DFT (r2SCAN) predicts that KGdZn$_{2}$Ge$_{2}$ (potassium gadolinium zinc germanide) (P6$_{3}$/mmc, No. 194) (remark: the magnetic order is undecided) has a net magnetic moment of 0.00 μB/formula unit.

DFT (r2SCAN) gives CdCr$_{2}$O$_{5}$ (cadmium chromium oxide) (Cmcm, No. 63) (remark: another spin order may be lower) a net magnetic moment of 4.0 μB/formula unit.

r²SCAN+rVV10 gives CsK$_{2}$BeCl$_{5}$ (cesium potassium beryllium chloride) (I4/mcm, No. 140) a net magnetic moment of 0.00 μB/formula unit.

DFT (r2SCAN) predicts that ReIrGa6 (Pmn21) has a net magnetic moment of 0.00 μB/formula unit.